DFT results

Compound & Symmetry & Theory & Remark & Total magnetic moment per formula unit [μB] \\
\hline
Ba2MnN4 & Fmmm & DFT (PBEsol) & doubtful: two programs disagree under PBEsol & 0.28 \\
Ca4 Hf3 O10 & Cmce & r2SCANh & - & 0.00 \\
L12 Ni$_3$In & - & WC & - & 0.51 \\
Zr2Fe9Si8 & P6/mmm & DFT (r2SCAN) & - & 0.00 \\
Ir1 N2 Th2 & I4/mmm & DFT (r2SCAN) & - & 1.0 \\
Fe1 Ni1 Pt6 & I4/mmm & DFT-LDA & another spin order may be lower & 5.68 \\
Fe8 Mn1 Ni1 Pt2 & Pmm2 & DFT (r2SCAN) & another spin order may be lower & 27.2 \\
1T-Ta$_2$CS$_2$ & - & vdW-DF-cx & - & 0.00 \\
Mg2TiO4 & I4/mmm & DFT (r2SCAN) & - & 0.00 \\
B1 Ga1 Ni5 & P4/mmm & DFT (r2SCAN) & - & 1.24 \\
F7 Pu1 Ti1 & P2$_1$ & DFT (r2SCAN) & - & 5.00 \\
Gd3Nb4O3 & Cm & DFT (r2SCAN) & the magnetic order is undecided & 6.18 \\
Ca1 La12 Ni6 & Im$\bar{3}$ & DFT (r2SCAN) & the magnetic order is undecided & 1.65 \\
B4 Cr2 W1 & Immm & DFT (r2SCAN) & - & 0.00 \\
H6 Ru1 Sr2 & Fm$\bar{3}$m & DFT (r2SCAN) & - & 0.00 \\
Ca4 Fe1 Ge7 O28 Zr4 & P1 & DFT (r2SCAN) & the magnetic order is undecided & 4.00 \\
Al2 Li1 Mg3 Y3 & P$\bar{6}$2m & DFT (PBE) & - & 0.00 \\
O64 Sc15 Ta16 Tl1 & C2 & DFT (r2SCAN) & - & 0.00 \\
Ru5Al3 & Cmmm & DFT (PBEsol) & - & 0.00 \\
Ge1 Mo1 O4 & I4$_1$md & DFT (PBEsol) & - & 1.58 \\
Pd1 Ti2 V1 & Fm$\bar{3}$m & DFT (r2SCAN) & - & 1.22 \\
Y2RuGa3 & R-3m & DFT (r2SCAN) & - & 0.00 \\
La1 Nb7 O12 & P2$_1$/c & DFT (r2SCAN) & - & 0.00 \\
Ca2 Ni1 P2 Pt1 & Pmc2$_1$ & DFT (r2SCAN) & - & 0.00 \\